Calculated properties

crystal; symmetry; functional; result
Ba8Sb3P; Amm2; r²SCAN; enthalpy of formation -1.04 eV per atom
Ba₂CaFeO₆; Fm3̄m, No. 225; r2SCAN+U; "interband ε2 at 0.5 eV 5.7; interband ε2 at 0.75 eV 2.7; interband ε2 at 1 eV 1.2; interband ε2 at 1.25 eV 1.1; interband ε2 at 1.5 eV 0.19; interband ε2 at 2 eV 0.03"